## BaAuZn$_{2}$ in R3m, no. 160
r2SCAN results
distance between the nearest gold and zinc atoms: 2.62 Å
shortest Zn–Zn distance: 2.65 Å
distance between the nearest barium and zinc atoms: 3.30 Å

## C$_{7}$H$_{9}$Cl$_{2}$GaN in C2/m, no. 12
r2SCAN+rVV10 results
splitting of the top two valence bands: 0.51 eV

## V2Al in I4/mmm
r2SCAN results
net magnetization: 0.00 μ_B/atom

## LiErW$_{2}$O$_{8}$ in P2/c, no. 13
r2SCAN results
c$_{v}$ at 298 K: 0.330 J g⁻¹ K⁻¹

## NaCuSc$_{2}$Cl$_{8}$ in P-1, no. 2
r2SCAN+rVV10 results
effective mass of holes at an angle of 8° to [1−10]: 7.2 m0
effective mass of holes at 2° to the ab-plane normal: 15 m0

## ScInS2 in R3m
LAK results
formation energy per atom: -1.57 eV atom⁻¹

## NaCuZnF6 in P-31c
r2SCAN results
principal component of the electric field gradient at the fluorine site: 10.9 ×10²¹ V/m²
EFG asymmetry parameter η at the F site: 0.79

## KTlPdBr$_{4}$ in Pmmm, no. 47
r2SCAN+rVV10 results
mean Bader charge on potassium atoms: 0.85 e
mean Bader charge on thallium atoms: 0.70 e
mean Bader charge on palladium atoms: 0.45 e
mean Bader charge on bromine atoms: -0.50 e

## Y$_{4}$MgIn$_{2}$ in R-3m, no. 166
r2SCAN results
ħω_p: 1.21 eV
rms Fermi velocity ⟨v_F²⟩^(1/2): 1.86 ×10⁵ m/s
electrical resistivity times electron MFP: 71.7 ×10⁻¹⁶ Ω m²
min. plasma freq.: 1.08 eV
maximum plasma energy ħω_p: 1.27 eV
ρλ along the most favorable axis: 67.8 ×10⁻¹⁶ Ω m²

## ordered GeSe$_{0.5}$S$_{0.5}$ in Pmc2$_{1}$, no. 26, S-on-Ge antisite, site 2b at 0.5 0.36 0.25
r2SCAN+rVV10 with HSE06 band edges results
remark: further charges may be stable
transition level (0/-2) above E$_{v}$: 0.66 eV
transition level (0/-2) below E$_{c}$: 0.89 eV

## HfCoNiPt in Pmmm, no. 47
r2SCAN results
formation energy per atom: -0.61 eV atom⁻¹

## MoAl in Cm, no. 8, on the lattice of VAl
BEEF-vdW results
calculated band gap: 0.00 eV